Calculated properties

According to LDA, SnGaMg4 in P4/mmm, tetragonal has a mean density of states in a window of roughly ±0.2 eV centred on EF of 0.330 states/eV per atom.